Computed values

| Compound | Space group | Functional | Result |
|---|---|---|---|
| monoclinic GeN3P | P2_1 | r2SCAN | Ge 4s electron count per atom (filled states) 0.8; Ge 4s-band center vs. VBM (occupied states) -10.26 eV; Ge 4p electron count per atom (filled states) 1.3; Ge 4p-band center vs. VBM (occupied states) -5.28 eV; P 3p electron count per atom (filled states) 1.4; P 3p-band center vs. VBM (occupied states) -6.48 eV |
| TaPd6Sn | P4/mmm | r2SCAN | Sn 5p electron count per atom (filled states) 2.6; Sn 5p-band center vs. EF (occupied states) -4.29 eV |
| monoclinic AgAuS3 | P2_1/c | r2SCAN | Ag 4d electron count per atom (filled states) 9.9; Ag 4d-band center vs. VBM (occupied states) -3.52 eV; Au 5d electron count per atom (filled states) 9.6; Au 5d-band center vs. VBM (occupied states) -3.60 eV; S 3p electron count per atom (filled states) 4.3; S 3p-band center vs. VBM (occupied states) -4.17 eV |
| triclinic C4H7N7O4 | P-1 | r²SCAN+rVV10 | N 2p electron count per atom (filled states) 3.0; N 2p-band center vs. VBM (occupied states) -5.61 eV |
| FeOCl-type INTi | - | r²SCAN+rVV10 | Ti 3d electron count per atom (filled states) 2.2; Ti 3d-band center vs. VBM (occupied states) -3.71 eV; N 2p electron count per atom (filled states) 4.1; N 2p-band center vs. VBM (occupied states) -3.85 eV; I 5p electron count per atom (filled states) 5.2; I 5p-band center vs. VBM (occupied states) -2.47 eV |
| monoclinic CeCs2Li2S4 | C2/m | r²SCAN+rVV10 | Cs 5p electron count per atom (filled states) 5.9; Cs 5p-band center vs. VBM (occupied states) -7.82 eV; Ce 5d electron count per atom (filled states) 2.2; Ce 4f electron count per atom (filled states) 1.0; Ce 4f-band center vs. VBM (occupied states) -0.71 eV; S 3p electron count per atom (filled states) 5.0 |
| tetragonal BiSn | P4/nmm | r²SCAN+rVV10 | Bi 6p electron count per atom (filled states) 3.1; Bi 6p-band center vs. EF (occupied states) -2.86 eV |
| rhombohedral Co2CuLa | R3m | r2SCAN | La 5d electron count per atom (filled states) 2.3; La 5d-band center vs. EF (occupied states) -2.20 eV; La 4f electron count per atom (filled states) 0.2; La 4f-band center vs. EF (occupied states) -1.78 eV; Co 3d electron count per atom (filled states) 7.8; Co 3d-band center vs. EF (occupied states) -2.30 eV |
| orthorhombic AuCuSe3 | Pnma | r2SCAN | Cu 3d electron count per atom (filled states) 9.7; Cu 3d-band center vs. EF (occupied states) -2.31 eV; Au 5d electron count per atom (filled states) 9.3; Au 5d-band center vs. EF (occupied states) -4.57 eV; Se 4p electron count per atom (filled states) 4.4; Se 4p-band center vs. EF (occupied states) -3.45 eV |
| trigonal AlCaF6Na | P321 | r2SCAN | Al 3p electron count per atom (filled states) 0.5; Al 3p-band center vs. VBM (occupied states) -2.62 eV; F 2p electron count per atom (filled states) 5.7; F 2p-band center vs. VBM (occupied states) -1.28 eV |
| Ra2GdSbO6 | Fm-3m | r2SCAN | Sb 5p electron count per atom (filled states) 1.1; Sb 5p-band center vs. VBM (occupied states) -3.89 eV; O 2p electron count per atom (filled states) 5.1; O 2p-band center vs. VBM (occupied states) -1.53 eV |
| tetragonal La4MgZn5 | P4/mmm | r2SCAN | La 5d electron count per atom (filled states) 2.7; La 5d-band center vs. EF (occupied states) -1.57 eV; La 4f electron count per atom (filled states) 0.2; La 4f-band center vs. EF (occupied states) -0.97 eV; Zn 3d electron count per atom (filled states) 10; Zn 3d-band center vs. EF (occupied states) -7.20 eV |
| tetragonal AlB2Co5Hf2 | P4/mbm | r2SCAN | B 2p electron count per atom (filled states) 2.7; B 2p-band center vs. EF (occupied states) -4.55 eV |
| cubic Li3Se4TiTl | P-43m | r²SCAN+rVV10 | Tl 6s electron count per atom (filled states) 1.9; Tl 6s-band center vs. VBM (occupied states) -3.73 eV; Tl 6p electron count per atom (filled states) 0.9; Ti 3d electron count per atom (filled states) 2.8; Ti 3d-band center vs. VBM (occupied states) -1.49 eV; Se 4p electron count per atom (filled states) 4.9 |
| tetragonal F8Fr3Te | I-42m | r2SCAN | Te 5s electron count per atom (filled states) 1.4; Te 5s-band center vs. VBM (occupied states) -9.47 eV; Te 5p electron count per atom (filled states) 1.3; Te 5p-band center vs. VBM (occupied states) -6.59 eV; F 2p electron count per atom (filled states) 5.6; F 2p-band center vs. VBM (occupied states) -3.79 eV |
| NbPd12Ga3 | P4/mmm | r2SCAN | Ga 4p electron count per atom (filled states) 1.9; Ga 4p-band center vs. EF (occupied states) -3.79 eV |